Simulation summary

- Sn₃Pb₃Se₂Te₄ (space group #12), -3% biaxial strain parallel to (010): r²SCAN (remark: doubtful: differences from other cells or methods may come from unequal k-meshes, smearings or other settings) minimum optical phonon frequency ω_min at the Γ point (imaginary modes negative) -47.50 cm^-1
- Al₂Co₃Y (space group #191): r²SCAN ΔHf -0.31 eV atom⁻¹
- Cd₂Sr₃Sb₂F₄ (space group #139): an estimate of the branch point (r²SCAN+rVV10) branch-point energy relative to the valence band maximum -0.78 eV
- AlZnZrMg (space group #47): r²SCAN real part of the relative permittivity at 633 nm 4.9, imaginary permittivity ε″ at 633 nm 16
- V₂TiC₂ (space group #166): r²SCAN Fermi-level DOS projected onto Ti 3d orbitals (per eV per Ti atom) 0.31, Fermi-level DOS projected onto V 3d orbitals (per eV per V atom) 0.52, Fermi-level DOS projected onto C 2p orbitals (per eV per C atom) 0.042
- Mo2AsP (space group Pmm2), 4 + 4 superlattice: PBEsol volume 15.0 Å³/atom
- Ir₃RuSi₂ (space group #26), Pt_{Ir} (next to 6 Ir, 2 Ru and 5 Si), 1 in every 12 substituted: PBEsol substitutional energy -0.10 eV
- CsMn4Cl9 (space group I41/a): r²SCAN+U+rVV10 and HSE06 maximum polar LO phonon wavenumber 290 cm^-1
- Mg2Cd3Se3Te2 (space group R3m): PBEsol ΔHf -0.70 eV atom⁻¹
- W7Mo5 (space group C2/m): r²SCAN Fermi-level density of states 0.41 per eV per atom
- ScAsS₂ (space group #1): r²SCAN (remark: doubtful) CBM effective mass 0.84 m₀
- TbAgTe2 (space group P-421m), at 300 K: r²SCAN+rVV10 phonon thermal conductivity along the a axis 1.1 W/(m K), LTC along the b-axis 1.1 W/(m K), LTC along the c-axis 1.2 W/(m K)